First-principles data

| Crystal | Space group | Method | Result |
|---|---|---|---|
| SrCaF4 | I41/amd | r²SCAN | volume of the conventional unit cell (24 atoms) 354.7 Å³; volume per atom 14.78 Å³ |
| FeCoPd4Ni5 | Cm | r²SCAN | volume of the conventional unit cell (22 atoms) 273.2 Å³ |
| Bi2MnTe4 | R-3m | rev-vdW-DF2 | volume of the conventional unit cell (hexagonal axes) 663.4 Å³; number of atoms in the cell 21 |
| CdI2 | R-3m | rVV10 | volume of the conventional unit cell (hexagonal axes) 657.8 Å³; number of formula units Z 6; volume per atom 36.55 Å³ |